DFT results

- Zr0.5Y0.5Si in Cmcm, random alloy: r²SCAN enthalpy of mixing 52.3 meV/atom, regular-solution coefficient of the mixing energy 0.418 eV per shared site, density 5.02 g cm⁻³, relative volume of mixing ΔV$_{mix}$/V$_{Vegard}$ -0.4 %
- AgGa$_{0.233}$Rh$_{0.767}$O$_2$ in R$\bar{3}$m, no. 166, substitutionally disordered alloy: r²SCAN enthalpy of mixing -7.0 meV/atom, regular-solution coefficient of the mixing energy -0.156 eV per shared site, density 7.76 g cm⁻³, relative volume of mixing ΔV$_{mix}$/V$_{Vegard}$ 0.0 %
- Sr2V0.25Mn0.75O4 in I4/mmm, random alloy: r2SCAN+U enthalpy of mixing -5.5 meV/atom, regular-solution coefficient of the mixing energy -0.206 eV per shared site, density 5.31 g cm⁻³, relative volume of mixing ΔV$_{mix}$/V$_{Vegard}$ 1.2 %
- CdSSe (Se content 25%) in P6$_3$mc, no. 186, substitutionally disordered alloy: r2SCAN+rVV10 enthalpy of mixing 3.0 meV/atom, regular-solution coefficient of the mixing energy 0.032 eV per shared site, density 5.02 g cm⁻³, relative volume of mixing ΔV$_{mix}$/V$_{Vegard}$ -0.1 %
- Mo$_{0.881}$Cr$_{0.119}$Si$_2$ in P6$_2$22, no. 180, substitutionally disordered alloy: r²SCAN enthalpy of mixing 8.7 meV/atom, regular-solution coefficient of the mixing energy 0.248 eV per shared site, density 6.20 g cm⁻³, relative volume of mixing ΔV$_{mix}$/V$_{Vegard}$ 0.3 %